formula & space group & case & theory & volume [Å³/atom] \\
\hline
MgCN$_2$ & R$\bar{3}$m, No. 166 & (0001)-plane biaxial strain: -2% & MACE-MPA-0 (machine-learned potential) & 11.1 \\
GaBP$_2$ & P3m1, No. 156 & (10$\bar{1}$0)-plane biaxial strain: +2.4% & GGA-PBEsol & 16.1 \\